First-principles data

- InGaP2(100) [P-4m2] [zincblende (110)]/Ge(110) [Fd-3m]: r2SCAN+rVV10 (remark: not checked against measurements) valence band offset ΔEv (positive if lower in Ge) -0.84 eV, conduction band offset ΔEc (positive if lower in Ge) 0.17 eV
- Sr2In2O5 (C2/m), Cl on O's site, site 2a at 0 0 0, in the growth that favours it most: r2SCAN with HSE06 band edges (remark: further charges may be stable) ΔEf(q = 0) with the Fermi energy at the VBM 2.67 eV
- BaNiIn4 (Pmma): r2SCAN meta-GGA Ba 5p orbital occupancy per atom 5.9, mean energy of the filled barium 5p states measured from the Fermi level -14.14 eV, Ni 3d orbital occupancy per atom 8.9, mean energy of the filled nickel 3d states measured from the Fermi level -1.86 eV, In 5s orbital occupancy per atom 1.2, mean energy of the filled indium 5s states measured from the Fermi level -5.39 eV
- VWO4 (Cmmm), neutral W vacancy, W-rich: r2SCAN+U Δμ_tot -6 μ_B